DFT results

Compound & Space group & Theory & Remark & Result \\
\hline
Cd4TeS3 & P-43m, #215 & r²SCAN & - & unit cell volume 220.7 Å³; number of formula units Z 1 \\
Tl6TaNbO8 & Amm2 & MACE-MPA-0 (machine-learned potential) & - & unit cell volume (32 atoms) 721.8 Å³ \\
SiSeS & Ima2, #46 & PBE+D3(BJ) & - & unit cell volume (12 atoms) 306.9 Å³; volume per atom 25.57 Å³ \\
CaLa3MgAlO8 & Amm2, #38 & HSE06 & - & unit cell volume (28 atoms) 357.6 Å³ \\
RhNiCuSi & F-43m, #216 & HSE06 & - & unit cell volume 187.0 Å³; number of formula units Z 4; volume per atom 11.69 Å³ \\
In2BiTe & R-3m, #166 & r²SCAN & - & unit cell volume (hexagonal axes) 364.9 Å³; number of atoms in the cell 12 \\
chromium hexafluoride & R-3, #148 & rev-vdW-DF2 & doubtful: two programs disagree under rev-vdW-DF2 & unit cell volume (hexagonal axes, Z = 3) 266.7 Å³ \\
LiMgInO3 & Imm2 & PET-OMat-S (machine-learned potential) & - & unit cell volume 127.5 Å³; number of formula units Z 2 \\
CeS & Fm-3m & revPBE & - & unit cell volume (Z = 4) 189.1 Å³; volume per atom 23.64 Å³ \\
CaGa4 & I4/mmm, #139 & r²SCAN & - & unit cell volume (Z = 2) 198.4 Å³; volume per atom 19.84 Å³ \\
Mg4CuIn & C2/c, #15 & MACE-MPA-0 (machine-learned potential) & - & unit cell volume 511.0 Å³; number of atoms in the cell 24; volume per atom 21.29 Å³ \\
Gd2MgBe2Si2O10 & P2_1/c, #14 & r²SCAN & - & unit cell volume 356.7 Å³; number of formula units Z 2 \\
Cd5ZnS5Se & P31m, #157 & PBEsol+D3 & - & unit cell volume 285.9 Å³; number of formula units Z 1 \\
CrSO4 & C2/c, #15 & r²SCAN+U & - & unit cell volume (Z = 4) 299.3 Å³ \\
ZnGaON & P3m1, #156 & HSE06 & - & unit cell volume 46.44 Å³; number of formula units Z 1 \\
AuAg4Zn4 & I4/mmm, #139 & PBEsol & - & unit cell volume (18 atoms) 277.2 Å³ \\
Ga2GeSiO7 & Cm & MACE-MPA-0 (machine-learned potential) & - & unit cell volume (Z = 2) 250.2 Å³; volume per atom 11.37 Å³ \\
GaHBr & Immm, #71 & PET-MAD-S 1.6 (machine-learned potential) & - & unit cell volume 312.4 Å³; number of atoms in the cell 12 \\
Hf3CuAu2Zn3 & P-62m, #189 & r²SCAN & - & unit cell volume 153.7 Å³; number of formula units Z 1 \\
TaFeGa5 & P4/mmm, #123 & PET-OMat-S (machine-learned potential) & - & unit cell volume 110.2 Å³; number of atoms in the cell 7 \\
La12ScAl3 & P4/mmm, #123 & r²SCAN & - & unit cell volume 507.8 Å³; number of formula units Z 1 \\
K4H3F & Pm-3m & PBEsol & - & unit cell volume (Z = 1) 164.0 Å³ \\
Zn3Hg3Se5Te & P3m1 & MACE-MPA-0 (machine-learned potential) & - & unit cell volume 338.2 Å³; number of formula units Z 1 \\
Ge5Si4C & R3m, #160 & PET-OMat-S (machine-learned potential) & - & unit cell volume (hexagonal axes) 596.9 Å³; number of atoms in the cell 30 \\
Zn2STe & P3m1, #156 & LDA & - & unit cell volume 91.02 Å³; number of formula units Z 1 \\
beta-NaFeO2-type magnesium silicon nitride & - & PBE & - & unit cell volume 174.4 Å³; number of formula units Z 4 \\
BaCaSi & Pnma & r²SCAN & - & unit cell volume 397.0 Å³; number of atoms in the cell 12 \\
KBiGe2P4 & I-4, #82 & PET-OMat-S (machine-learned potential) & - & unit cell volume 401.2 Å³; number of atoms in the cell 16 \\
BiSF & P6_3mc, #186 & LDA & - & unit cell volume 123.4 Å³; number of formula units Z 2; volume per atom 20.57 Å³ \\
K2LaScTe4 & C2/m, #12 & PBE & - & unit cell volume 584.6 Å³; number of atoms in the cell 16; volume per atom 36.54 Å³ \\
CuRhCo12Pd2 & Imm2, #44 & PBEsol & - & unit cell volume (Z = 2) 360.9 Å³ \\
HfPdFeGa & I-4m2, #119 & r²SCAN & - & unit cell volume (8 atoms) 121.2 Å³; volume per atom 15.15 Å³ \\